crystal; space group; method; remark; result
Al2SrC2; P-3m1; PBEsol; -; "lowest optical phonon frequency at Γ (imaginary shown as negative) 142.8 1/cm; direction-averaged CLTE at 300 K 7.717 10⁻⁶/K; α⊥c(300 K) 5.764 10⁻⁶/K; αc at 300 K 11.62 10⁻⁶/K; Grüneisen constant γ at 300 K 1.258; isobaric heat capacity Cp at T = 300 K 94.70 J/(mol K)"
amorphous Ta56Ti37Sc7 oxide; -; r2SCAN+rVV10; a learned potential made the glass; "vibrational entropy at 300 K 2.31 k_B per atom; zero-point energy 72.8 meV/atom"